First-principles data

We ran HSE06 on Hᵢ–Mg_Hf in ordered Hf₀.₅Zr₀.₅O₂ (Pc) (ordered alloy phase) (remark: the host may rearrange around Mg_Hf–H_i(+2); a lower state of Mg_Hf–H_i(+2) may be missing) and found that its net spin magnetic moment ms at defect charge +2 is 1 μB.

When Ge_La–Ge_La in A-type La₂O₃ is calculated with HSE06, the net spin magnetic moment ms at defect charge +2 is 0 μB, the net spin magnetic moment ms at defect charge 0 is 0 μB and the net spin magnetic moment ms at defect charge -2 is 0 μB.

When V_O–Ti_Hf in baddeleyite-type HfO₂ is calculated with HSE06, the net spin magnetic moment ms at defect charge +2 is 0 μB, the net spin magnetic moment ms at defect charge +1 is 1 μB, the net spin magnetic moment ms at defect charge 0 is 2 μB, the net spin magnetic moment ms at defect charge -1 is 1 μB and the net spin magnetic moment ms at defect charge -2 is 2 μB.

When F on O's site next to F on O's site in α-Al2O3 (R-3c) is calculated with HSE06, the net spin magnetic moment ms at defect charge +2 is 0 μB, the net spin magnetic moment ms at defect charge 0 is 0 μB and the net spin magnetic moment ms at defect charge -2 is 0 μB.

When B_C–Al_C in diamond (C) is calculated with HSE06, the net spin magnetic moment ms at defect charge +1 is 1 μB, the net spin magnetic moment ms at defect charge 0 is 0 μB, the net spin magnetic moment ms at defect charge -1 is 1 μB and the net spin magnetic moment ms at defect charge -2 is 0 μB.

When Gaᵢ–Mn_Ga in alpha-GaN is calculated with HSE06 (remark: Mn_Ga–Ga_i(+1) has rearranged away from the named sites), the net spin magnetic moment ms at defect charge +1 is 4 μB.